Calculated properties

CH3GeNO in Pnma by HSE06+D3 → unit cell volume 374.1 Å³, number of formula units Z 4
cubic In$_2$La$_6$C in Fm$\bar{3}$m, No. 225 by PBEsol → unit cell volume 1032 Å³, number of formula units Z 4, volume per atom 28.66 Å³